Computed values

- BiPd$_{5}$Se$_{2}$ (space group I4/mmm, No. 139), sheet, 3 layers thick: PBEsol+DMFT largest lasting moment of a d shell in the paramagnet 0.035 μB, largest instantaneous moment of a d shell 0.776 μB, mass enhancement of the quasiparticles 1.052
- B$_{4}$O$_{11}$Sc$_{2}$Sr$_{2}$ (space group P$\bar{1}$, No. 2), Li-on-Sr substitution: r2SCAN with HSE06 band edges (remark: further charges may be stable) unpaired electrons (charge 0) 1, unpaired electrons (charge -1) 0.00
- ordered InAs$_{0.2}$Sb$_{0.8}$ (space group R$\bar{3}$m, No. 166), (11$\bar{2}$0) slab, 4.2 Å thin film: DFT-r2SCAN theoretical band gap 0.0 eV
- Mg$_{4}$N$_{5}$Re (space group I4, No. 79): r2SCAN shifted to the HSE06 gap refractive index at long wavelengths 2.90, electronic permittivity 8.43, refractive index at 589 nm 3.45, birefringence at long wavelengths 0.455, birefringence at 589 nm 0.908, onset of direct absorption at 1 per μm 2.34 eV
- Pd12Pt5Ag (space group C2/m): DFT-r2SCAN electrons per atom (filled shells, Pd 4d) 9.2, band centre from the Fermi level (filled shells, Pd 4d) -2.64 eV, electrons per atom (filled shells, Pt 5d) 8.9, band centre from the Fermi level (filled shells, Pt 5d) -3.00 eV, electrons per atom (filled shells, Ag 4d) 9.8, band centre from the Fermi level (filled shells, Ag 4d) -4.25 eV
- Mo$_{2}$Ta$_{5}$ (space group R$\bar{3}$m, No. 166): DFT-r2SCAN volume 17 Å³ per atom
- thulium pentaphosphide (TmP$_{5}$) (space group P2$_{1}$/m, No. 11): r2SCAN with spin–orbit coupling (remark: The undoped crystal's own electrons and holes change the coefficient by 10 μV/K or more up to 10¹⁹ per cm³ at 600 K and up to 10²⁰ at 900 K, and the second set's often at heavier doping and lower temperature too. Those values, of which some even have their sign reversed, hang on the gap, and on giving electrons and holes the same relaxation time. r2SCAN usually makes a gap too narrow. In the DFT code and without spin-orbit coupling, HSE06 gives these bands a gap of 0.69 eV) undoped Seebeck coefficient (300 K) -138 μV/K, undoped Seebeck coefficient (600 K) -116 μV/K, undoped Seebeck coefficient (900 K) -117 μV/K
- C$_{22}$H$_{2}$F$_{10}$O$_{2}$Se$_{3}$ (space group P$\bar{1}$, No. 2): HSE06+D3(BJ) (remark: doubtful: the cell isn't fully relaxed; without LO-TO splitting) top optical phonon 3240 cm⁻¹
- amorphous Fe74B15W11: DFT-r2SCAN (remark: a learned potential made the glass) harmonic heat capacity (500 K) 0.372 J/(g K), harmonic heat capacity (600 K) 0.377 J/(g K)
- Au$_{4}$MoO$_{4}$ (space group P2$_{1}$/c, No. 14): DFT-r2SCAN net moment 0.0 μB per atom
- HgI$_{6}$PaTl$_{2}$ (space group R3, No. 146): r2SCAN+rVV10 energy above hull 97 meV/atom, cohesive energy 2.90 eV/atom, density 5.62 g/cm³, formation energy with spin-orbit coupling -0.748 eV/atom
- LaMnO$_{6}$SrTa (space group Pc, No. 7), at T = 600 K: r2SCAN+U lattice thermal conductivity within one 100 nm grain (a) 1.6 W/(m K), lattice thermal conductivity within one 100 nm grain (b) 1.4 W/(m K), lattice thermal conductivity within one 100 nm grain (c) 1.6 W/(m K)